DFT (r2SCAN) gives Pa₃BiRb₄O₁₂ (space group Im3̄m) an electron density-of-states effective mass of 0.65 m0, an effective DOS N_c (T = 300 K) of 1.3e+19 cm^-3, an energy distance from the lowest conduction band to the next of 1.83 eV, a hole effective mass of 1.4 m0, a hole density-of-states effective mass of 14 m0 and a VB effective density of states at 300 K of 1.4e+21 cm^-3.

rev-vdW-DF2 predicts that K2TeS3 (space group Cc) has a calculated minimum vertical band gap of 2.382 eV.

r2SCAN + spin-orbit coupling predicts that ThOI (space group R-3m) has a valence-band spin splitting of 0.00 meV, a linear spin-splitting coefficient for holes of 0.00 eV Å, a conduction-electron spin splitting of 0.00 meV and a spin-splitting coefficient α for conduction electrons of 0.00 eV Å.

r2SCAN+rVV10 shifted to the HSE06 gap predicts that NbCs₃Se₄ (space group Pnma) has a RI (long-wavelength limit) of 2.14, a high-frequency dielectric constant of 4.58, a refractive index at a wavelength of 589 nm of 2.31, a birefringence Δn at long wavelengths of 0.021, a birefringence Δn at 589 nm of 0.028 and an Abbe number of 7.6.

hybrid DFT (HSE06) predicts that a defect pair of an O monovacancy and Si on the Hf site (VO–SiHf) in HfSiO₄ (space group I4₁/amd) has a magnetic moment (q = +2) of 0 μB, a magnetic moment (q = 0) of 0 μB, a magnetic moment (q = -1) of 1 μB and a magnetic moment (q = -2) of 0 μB.

r2SCAN+rVV10 gives TiCs₂I₅Br (space group I4mm) an avg. Bader charge (Cs) of 0.84 e, an avg. Bader charge (Ti) of 1.79 e, an avg. Bader charge (I) of -0.57 e and an avg. Bader charge (Br) of -0.62 e.

r2SCAN + spin-orbit coupling predicts that electron carriers in Bi₂RuNiZr₂ (space group I4̄2d) (remark: The undoped crystal's own electrons and holes change the coefficient by 10 μV/K or more up to 10¹⁸ per cm³ at 600 K and up to 10¹⁹ at 900 K, and the second set's often at heavier doping and lower temperature too. Those values hang on the gap, and on giving electrons and holes the same relaxation time. HSE06 gives these bands a gap of 0.67 eV) has a Seebeck coefficient (1e+18 cm⁻³ doping, 300 K) of -512 uV/K, a Seebeck coefficient (1e+19 cm⁻³ doping, 300 K) of -316 uV/K, a Seebeck coefficient (1e+20 cm⁻³ doping, 300 K) of -140 uV/K and a Seebeck coefficient (1e+21 cm⁻³ doping, 300 K) of -39 uV/K.

r2SCAN + spin-orbit coupling predicts that C₁₄H₁₁FN₂OS (space group P1̄) has a bandgap (r2SCAN, SOC included) of 2.48 eV.

r2SCAN+rVV10 and r2SCAN gives ordered Mg₀.₅Cd₀.₅Se₀.₅S₀.₅ (space group P3m1) an average LO phonon energy of 37 meV.

DFT (r2SCAN) predicts that PtCr₄Mo (space group F4̄3m) has an ε″ (interband, 3 eV) of 25 and an ε″ (interband, 5 eV) of 13.

DFT (r2SCAN) predicts that Sn₂Au₇C (space group P4₂/mmc) has an atomic volume of 19 Å³/atom.

r2SCAN+rVV10 predicts that Sn₃SrTe₄ (space group P4/mmm) has a single-crystal elastic constant C11 of 78.2 GPa, a single-crystal elastic constant C12 of 39.7 GPa, a single-crystal elastic constant C13 of 5.3 GPa, a single-crystal elastic constant C33 of 115 GPa, a single-crystal elastic constant C44 of 5.4 GPa and a single-crystal elastic constant C66 of 58.1 GPa.